DFT results

Task: estimate the DFT-r2SCAN result for YAu₄Ag₂ (I4/mmm, no. 139).
Answer: unit cell volume (Z = 2) 271.2 Å³

Task: estimate the MACE-MPA-0 (machine-learned potential) result for MoRu3 (P63/mmc).
Answer: volume of the conventional unit cell 115.7 Å³ and number of formula units Z 2

Q: What does TM give for Ti2In2N (R-3m)?
A: The cell volume V (hexagonal axes) is 242.6 Å³ and the number of atoms in the cell is 15.

Task: estimate the DFT-r2SCAN result for Ti3Sb (Pm-3n).
Answer: unit cell volume (8 atoms) 140.7 Å³

Q: What does DFT-PBE give for BaIr2B2 (Fddd)?
A: The unit-cell volume (Z = 8) is 650.4 Å³.

Task: estimate the rev-vdW-DF2 result for chalcopyrite LiInTe₂.
Answer: unit-cell volume 535.5 Å³ and number of formula units Z 4

Task: estimate the PET-OMAD-S (machine-learned potential) result for Nb4N5 (I4/m).
Answer: volume of the unit cell 198.9 Å³, number of formula units Z 2 and volume per atom 11.05 Å³

Q: What does r2SCAN+rVV10 give for Ge₂Sc₂SeTe₄ (Cm, no. 8)?
A: The unit cell volume is 505.0 Å³, the number of formula units Z is 2 and the volume per atom is 28.06 Å³.

Q: What does DFT-r2SCAN give for Zr₂Ti₃Sn₄ (P2₁/c, no. 14)?
A: The volume of the unit cell is 371.3 Å³ and the number of atoms in the cell is 18.

Q: What does DFT-PBE give for Nd₂Ni₃SiGe₄ (Ibam, no. 72)?
A: The unit cell volume is 682.8 Å³ and the number of formula units Z is 4.

Q: What does DFT-PBEsol give for GeSiCSn (Pmm2, no. 25)?
A: The unit cell volume is 145.9 Å³ and the number of formula units Z is 2.

Task: estimate the DFT-PBEsol result for Ti4CN3 (C2/m).
Answer: cell volume V (16 atoms) 151.0 Å³ and volume per atom 9.436 Å³

Q: What does rVV10 give for Nb2S (P4/nmm)?
A: The unit cell volume is 107.7 Å³ and the number of formula units Z is 2.

Task: estimate the r2SCAN+D4 result for PtSeS (P3m1).
Answer: cell volume V (3 atoms) 60.30 Å³

Task: estimate the DFT-HSE06 result for tetragonal spinel CuRh₂O₄.
Answer: volume of the unit cell 300.7 Å³ and number of formula units Z 4

Task: estimate the vdW-DF result for Ba₃SrCd₂S₆ (Cm, no. 8).
Answer: volume of the conventional unit cell 714.0 Å³, number of atoms in the cell 24 and volume per atom 29.75 Å³

Task: estimate the DFT-r2SCAN result for ZrPd₅P (P4/mmm, no. 123).
Answer: unit cell volume 109.7 Å³ and number of formula units Z 1

Q: What does DFT-r2SCAN give for K₂Lu₃Zn₆Ge₄ (P-3m1, no. 164)?
A: The cell volume V is 331.4 Å³ and the number of formula units Z is 1.

Task: estimate the r2SCAN+rVV10 result for CsBaBi (Pnma, no. 62).
Answer: volume of the conventional unit cell 591.5 Å³ and number of atoms in the cell 12

Q: What does DFT-PBEsol give for ordered HgS₀.₅Te₀.₅ (P3m1, no. 156)?
A: The unit cell volume is 119.8 Å³, the number of atoms in the cell is 4 and the volume per atom is 29.96 Å³.

Task: estimate the DFT-r2SCAN result for PdCd₈Zn₇Si₁₆P₃₂ (I-4, no. 82).
Answer: cell volume V (128 atoms) 2565 Å³

Task: estimate the DFT-r2SCAN result for Mg₄MnPd₅ (P4/mmm, no. 123).
Answer: volume of the conventional unit cell 155.2 Å³ and number of atoms in the cell 10

Q: What does DFT-PBEsol give for Zn₅HgSe₂Te₄ (P3m1, no. 156)?
A: The unit-cell volume (Z = 1) is 324.6 Å³ and the volume per atom is 27.05 Å³.

Q: What does DFT-PBE give for Rb₂Zn₃S₄ (Ibam, no. 72)?
A: The unit cell volume (Z = 4) is 897.5 Å³.

Task: estimate the DFT-PBE result for Mg2ZnSSe2 (I-4m2).
Answer: unit-cell volume (12 atoms) 294.1 Å³

Q: What does DFT-PBEsol give for Ba10LaEu (I4/mmm)?
A: The unit cell volume is 1285 Å³, the number of formula units Z is 2 and the volume per atom is 53.55 Å³.

Task: estimate the DFT-r2SCAN result for Hf₂C (R-3m, no. 166).
Answer: cell volume (hexagonal axes, Z = 3) 147.1 Å³

Task: estimate the WC result for ZrMoN₂ (P-6m2, no. 187).
Answer: cell volume 50.80 Å³, number of atoms in the cell 4 and volume per atom 12.70 Å³

Q: What does DFT (LDA) give for GaAlAsSb (R3m)?
A: The unit cell volume (hexagonal axes) is 300.9 Å³ and the number of formula units Z is 3.

Q: What does DFT (LDA) give for rhombohedral GeTe?
A: The cell volume (hexagonal axes, 6 atoms) is 156.2 Å³.

Q: What does DFT-PBEsol give for Fe₅Co₂Pt₂Ni (P2/m, no. 10)?
A: The volume of the unit cell (10 atoms) is 119.6 Å³.

Q: What does DFT-r2SCAN give for Na₂TaVS₄ (P-62m, no. 189)?
A: The volume of the unit cell (Z = 3) is 409.6 Å³.